With DFT-r2SCAN, we obtain for PtSnO4 [I41md] a max. EO coefficient r$_{ij}$ of 4.15 pm/V, a max. electro-optic FOM (n³r) of 71.2 pm/V and a largest n³r divided by the dielectric constant along the field of 6.29 pm/V.
Calculations on In2Te2Se [Cc] with r2SCAN and r2SCAN+rVV10 yield a max. EO coefficient r$_{ij}$ of 16.1 pm/V, a max. electro-optic FOM (n³r) of 377 pm/V and a largest n³r divided by the dielectric constant along the field of 25.5 pm/V.
Calculations on Zn3In2Se6 [R3] with r2SCAN and r2SCAN+rVV10 yield a max. EO coefficient r$_{ij}$ of 5.37 pm/V, a max. electro-optic FOM (n³r) of 93.3 pm/V and a largest n³r divided by the dielectric constant along the field of 8.42 pm/V.
Calculations on IrSSi [P2$_{1}$, monoclinic] with DFT-r2SCAN yield a max. EO coefficient r$_{ij}$ of 2.91 pm/V, a max. electro-optic FOM (n³r) of 151 pm/V and a largest n³r divided by the dielectric constant along the field of 8.25 pm/V.
With DFT-r2SCAN, we obtain for ZnBeS2 [Cm] a max. EO coefficient r$_{ij}$ of 1.01 pm/V, a max. electro-optic FOM (n³r) of 12.3 pm/V and a largest n³r divided by the dielectric constant along the field of 1.54 pm/V.
Calculations on Sr$_{2}$GaAlS$_{5}$ (strontium gallium aluminum sulfide) [Cmc2$_{1}$, orthorhombic] with DFT-r2SCAN yield a max. EO coefficient r$_{ij}$ of 1.38 pm/V, a max. electro-optic FOM (n³r) of 16.9 pm/V and a largest n³r divided by the dielectric constant along the field of 1.26 pm/V.